First-principles data

DFT (PBEsol) predicts that ordered Mg0.5Hg0.25Zn0.25Te [R3m, rhombohedral] has a formation energy of -0.5 eV per atom.
r2SCAN+rVV10 predicts that cubic Na(110)/orthorhombic Si2N2O(010), fit 3 has a shortest distance across of 2.25 Å and an interface dipole of -1.25 eV.
DFT (r2SCAN) gives Ca2Zn6Ga [P-3m1, trigonal] a field gradient's asymmetry (Ga) of 0.00, a quadrupole coupling size (Ga) of 7.28 MHz and a highest NQR line (Ga) of 3.64 MHz.
r2SCAN shifted to the HSE06 gap gives CaYPS [R3m, rhombohedral] a refractive index at 589 nm (across c) of 3.48 and a refractive index at 589 nm (along c) of 3.11.
DFT (r2SCAN) gives VMnAs2 [Pnnm, orthorhombic] a plasma frequency of 3.08 eV, a rms Fermi velocity of 3.78 ×10⁵ m/s, a resistivity times mean free path of 21.7 ×10⁻¹⁶ Ω m², a lowest plasma frequency of 2.87 eV, a highest plasma frequency of 3.46 eV and a resistivity times mean free path along best axis of 16.8 ×10⁻¹⁶ Ω m².
r2SCAN+rVV10 shifted to the HSE06 gap predicts that Cs3Rb2InBr6 [C2/m, monoclinic] has a refractive index at long wavelengths of 1.72, an electronic permittivity of 2.97, a refractive index at 589 nm of 1.77, a birefringence at long wavelengths of 0.005, a birefringence at 589 nm of 0.005 and a Abbe number of 23.
PET-OMat-S (machine-learned potential) gives rock-salt ScN [Fm-3m, cubic] (-3% isotropic strain within the (110) plane) a lowest optical phonon at the zone centre (negative if imaginary) of 278.7 cm⁻¹.
DFT (PBEsol) gives MnCu3O4 [Fmmm, orthorhombic] (remark: doubtful) a formation energy of -0.8 eV per atom.
DFT (r2SCAN) predicts that ZnSn2O2(PO4)2 [Fdd2, orthorhombic] has an energy above hull of 71 meV/atom, a cohesive energy of 4.92 eV/atom, a density of 4.66 g/cm³ and a formation energy with spin-orbit coupling of -2.035 eV/atom.
MACE-MPA-0 (machine-learned potential) gives ThTlAuSe3 [Cmcm, orthorhombic] a bulk modulus of 27 GPa.
HSE06 with spin–orbit coupling gives Pt9Cu3B5 [P-62m] a undoped Seebeck coefficient (300 K) of -12 μV/K, a undoped Seebeck coefficient (600 K) of -19 μV/K and a undoped Seebeck coefficient (900 K) of -23 μV/K.
DFT (PBEsol) predicts that BaHfV2O8 [P-3m1, trigonal] has a volume of 16 Å³ per atom.
DD-RSH-CAM gives the Li_Zn defect in ZnGa2O4 [Imma, orthorhombic] (remark: further charges may be stable) a transition level above valence band (0/-1) of 1.02 eV and a transition level below conduction band (0/-1) of 3.86 eV.
MACE-MPA-0 (machine-learned potential) gives Zr4PtAg [P4/mmm, tetragonal] a lowest optical phonon at the zone centre (negative if imaginary) of 69.38 cm⁻¹.
hybrid DFT (HSE06) predicts that K2MgS2 [Ibam, orthorhombic] has a volume of 28 Å³ per atom.
DFT (r2SCAN) gives La6InSi2 [Immm] a formation energy of -0.6 eV per atom.
rVV10 predicts that C26H12F6P2S4 [P-1, triclinic] has a shear modulus (Hill average) of 4.78 GPa, a Young's modulus (Hill average) of 12.87 GPa, a Poisson's ratio (Hill average) of 0.348 and a hole mass (harmonic mean over directions) of 3.083 m_e.
DFT (r2SCAN) gives La2Pt3InSn4 [P-4m2] an electrons per atom (filled shells, Sn 5p) of 2.7 and a band centre from the Fermi level (filled shells, Sn 5p) of -3.49 eV.
DFT (r2SCAN) gives TlRa2BiO6 [I4/m, tetragonal] a hole mass (in the ab plane) of 0.85 m_e and a hole mass (along c) of 1.1 m_e.
DFT (r2SCAN) gives Ba2BiAlO6 [Fm-3m] an elastic constant (C11) of 237 GPa, an elastic constant (C12) of 101 GPa and an elastic constant (C44) of 116 GPa.
HSEsol gives pyrochlore La2Hf2O7 [Fd-3m, cubic] a theoretical least direct gap of 5.86 eV, a density of 8.14 g/cm³ and an energy above competing phases of -69 meV/atom. In experiments on La2Hf2O7 (Fd-3m), the density is 7.84 g/cm³ (pyrochlore).
r2SCAN+U+rVV10 gives ZnIn2CrCl6 [Cm, monoclinic] an electron mass (along b) of 1.1 m_e.
DFT (r2SCAN) gives CoRu [Pmma] a mean linear thermal expansion at 300 K of 10.3 ppm/K, a mean linear thermal expansion from 300 to 1000 K of 11.0 ppm/K, a fully quasi harmonic thermal expansion at 300 K of 11.0 ppm/K, an electrons part of thermal expansion of 0.1 ppm/K, a mean Gruneisen parameter at 300 K of 2.29 and a thermal pressure at 300 K of 7.4 MPa/K.
DFT (r2SCAN) predicts that Co2Pt [Pnma, orthorhombic] has an elastic constant (C11) of 377 GPa, an elastic constant (C12) of 181 GPa, an elastic constant (C13) of 104 GPa, an elastic constant (C22) of 303 GPa, an elastic constant (C23) of 178 GPa and an elastic constant (C33) of 366 GPa.